Sc₆N₂S in C2/m, monoclinic
functional: r2SCAN
mean atomic volume: 17.7 Å3/atom

zirconium trisulfide in Cmcm, orthorhombic, zirconium vacancy defect (VZr), in the growth limit that most favours this defect
functional: r2SCAN+rVV10 with HSE06 band edges
defect formation energy at the valence band maximum (q = -1): 3.81 eV
defect formation energy at the valence band maximum (q = -2): 5.16 eV

CuAgZn2 in P4/mmm
functional: r2SCAN
reflectivity (450 nm): 61 %
reflectivity (550 nm): 64 %
reflectivity (633 nm): 70 %
reflectivity (650 nm): 75 %

La3Mg2Pd2Si4 in Immm
functional: r2SCAN
occupation n_5d per La atom: 2.1
E_F-referenced center of mass of the occupied La 5d partial DOS: -2.39 eV
occupation n_4f per La atom: 0.2
E_F-referenced center of mass of the occupied La 4f partial DOS: -1.64 eV
occupation n_4d per Pd atom: 9.2
E_F-referenced center of mass of the occupied Pd 4d partial DOS: -3.51 eV

Sc₅HfRh₆ intermetallic in Cmmm, orthorhombic
functional: r2SCAN
free-carrier plasma frequency: 4.65 eV
v_F,rms: 5.22 ×10⁵ m/s
product of resistivity and mean free path: 13.2 ×10⁻¹⁶ Ω m²
plasma frequency along the direction where it is lowest: 4.52 eV
ħω_p (max): 4.77 eV
resistivity–mean free path product along the best axis: 12.6 ×10⁻¹⁶ Ω m²

TmTbSi₂O₇ in C2, monoclinic
functional: r2SCAN
E_form: -3.53 eV per atom

lanthanum silver manganese oxide (La₇AgMn₈O₂₄) in Pm3̄m, cubic
functional: r2SCAN+U
magnetization M: 0.75 Bohr magnetons per atom

strontium lanthanum boride (SrLa₂B₁₈) in P4/mmm, tetragonal
functional: r2SCAN
DOS at E_F: 0.094 per eV per atom

HgCd2Te3 in Cc
functional: r2SCAN+rVV10 shifted to the HSE06 gap
calculated absorption edge offset above E_g: 0.03 eV
absorption threshold for vertical transitions at α = 10 μm⁻¹: 2.26 eV
optical absorption coefficient for vertical transitions at a wavelength of 589 nm: 8.2 per μm
η_max of an ideal 0.5 μm thick solar cell (direct transitions only): 30.0 %

Zr2Ni2Si3 in Cmcm
functional: r2SCAN
crystal density: 6.22 g/cc
E_compound − E_competing phases: 48 meV/atom
energy of cohesion: 5.79 eV per atom
D(E_F): 0.36 per eV per atom

chromium aluminum phosphide (CrAlP) in I4mm, tetragonal
functional: r2SCAN
closest Cr–P contact distance: 2.38 angstrom
closest Al–P contact distance: 2.50 angstrom

strontium nickel germanide (SrNi₂Ge) in R3̄m, rhombohedral, (101̄7) slab, nonmagnetic calculation
functional: r2SCAN
specific surface energy: 1.16 J/m2

BaSr₂Ga₄ intermetallic in Immm, orthorhombic
functional: r2SCAN
C44: 25.3 GPa
C55: 18.8 GPa
C66: 24.3 GPa

AlB2-type YSi₂ (101̄0) on top of trigonal La₂O₂Se (011̄1)
functional: r2SCAN+rVV10
smallest cross-interface atomic separation: 1.82 angstrom
interface dipole Δ: 1.59 eV

Cu₂Rb₂OSe in Amm2, orthorhombic
functional: r2SCAN
lowest zone-center optical phonon frequency (negative if imaginary): -28.90 cm-1
one-third of the trace of the high-frequency dielectric tensor: 3.858
long-wavelength index of refraction (isotropic average): 1.964

C₈H₆BrNS in P2₁2₁2₁, orthorhombic
functional: r2SCAN+rVV10
effective mass of electrons: 12.00 m₀

lanthanum zinc nickel oxide (La₂ZnNiO₆) in R3̄, rhombohedral
functional: r2SCAN+U
E_form: -2.55 eV per atom

Eu2BN2I in P21/m
functional: r2SCAN and HSE06
frequency of the highest polar LO mode: 1757 cm-1

potassium neptunium chloride (K₂NpCl₆) in C2/m, monoclinic
functional: r2SCAN+rVV10
effective mass of electrons: 11.00 m₀

lanthanum magnesium aluminum selenide (La₃MgAlSe₇) in P6₃, hexagonal
functional: r2SCAN+rVV10
average net Bader charge per La atom: 1.88 e
average net Bader charge per Mg atom: 1.67 e
average net Bader charge per Al atom: 2.24 e
average net Bader charge per Se atom: -1.36 e

As2Se3 in P-3m1
functional: r2SCAN+rVV10
rigidity modulus: 22.5 GPa
modulus of elasticity in tension: 56.9 GPa
Poisson's ratio: 0.26
crystal density: 5.50 g/cc
bulk modulus of elasticity: 35.9 GPa
A^U: 2.4
measured: As2Se3 (amorphous): shear modulus = 7 GPa, Poisson's ratio = 0.29, density = 4.62 g/cm³ (290 K), bulk modulus = 14.37 GPa (298 K, adiabatic); As2Se3 (amorphous, glass): Young's modulus = 18.3 GPa

IrNb₃P₆O₂₄ in R3, rhombohedral
functional: r2SCAN
effective mass of electrons: 7.10 m₀

BaSr3S4 in P4/mmm, (111) surface, ending in BaS over SrS, from the bulk band edges
functional: HSE06
E_vac − E_VBM: 5.00 eV

Sb₄SiTe₇ in P3̄m1, trigonal
functional: HSE06+SOC
intrinsic σ/τ along the a axis at 600 K: 1.1 ×10¹⁸ per Ω m s

Au₂Cs₄AsP in Amm2, orthorhombic, [100] axis strained uniaxially by -2.4%
functional: LDA
calculated electronic band gap: 0.71 eV

CsLi2BS3 in Pnma
functional: r2SCAN
u_rms(Cs) along a at 298 K: 0.191 angstrom
√⟨u_b²⟩ of Cs at 298 K: 0.175 angstrom
root-mean-square displacement of cesium along the c axis at 298 K: 0.165 angstrom
u_rms(Li) along a at 298 K: 0.146 angstrom
√⟨u_b²⟩ of Li at 298 K: 0.148 angstrom
root-mean-square displacement of lithium along the c axis at 298 K: 0.152 angstrom

niobium tungsten molybdenum sulfide (NbW₂MoS₈) in Pmm2, orthorhombic
functional: r2SCAN+rVV10
rigidity modulus: 38.1 GPa
modulus of elasticity in tension: 94.1 GPa
Poisson's ratio: 0.24
crystal density: 6.12 g/cc
bulk modulus of elasticity: 43.9 GPa
A^U: 6.3

mercury cadmium telluride (HgCd₃Te₄) in Pmm2, orthorhombic
functional: PBEsol
E_form: -0.32 eV per atom

Sc₄CuRuAg₄ intermetallic in Cmmm, orthorhombic
functional: HSE06
E_form: -0.38 eV per atom

Cu₃PSe₃S in Cm, monoclinic, electron transport
functional: r2SCAN+SOC
remark: The undoped crystal's own electrons and holes change the coefficient by 10 μV/K or more up to 10¹⁸ per cm³ at 600 K and up to 10¹⁹ at 900 K, and the second set's often at heavier doping and lower temperature too. Those values hang on the gap, and on giving electrons and holes the same relaxation time. r2SCAN usually makes a gap too narrow. HSE06 gives these bands a gap of 1.10 eV
(S²σ/τ)_max at T = 300 K: 5.1 ×10¹⁰ W/(m K² s)
(S²σ/τ)_max at T = 600 K: 19 ×10¹⁰ W/(m K² s)
(S²σ/τ)_max at T = 900 K: 36 ×10¹⁰ W/(m K² s)

cesium terbium bromide (Cs₃Tb₂Br₉) in R3̄c, rhombohedral
functional: r2SCAN+rVV10
Cs root mean square displacement (1D RMSD) at 298 K: 0.186 angstrom
Tb root mean square displacement (1D RMSD) at 298 K: 0.137 angstrom
Br root mean square displacement (1D RMSD) at 298 K: 0.174 angstrom

La6Au2O in P21/c
functional: r2SCAN
mean atomic volume: 29.6 Å3/atom